rMS-RPBEl gives Ga2AlBP4 (R3m) a conventional cell volume (hexagonal axes, 24 atoms) of 443.1 Å³. SevenNet-l3i5 (machine-learned potential) gives Re2ZnAl intermetallic (P4/mmm) a conventional cell volume of 58.70 Å³ and a number of formula units Z of 1.